DFT results

- La4Te3 (I-43d), (411) surface: r2SCAN+rVV10 surface energy per unit area 0.9 J/m^2
- triclinic Ni8GeSi7 (011) surface (P-1, triclinic), without spin polarization: DFT-r2SCAN surface energy per unit area 1.9 J/m^2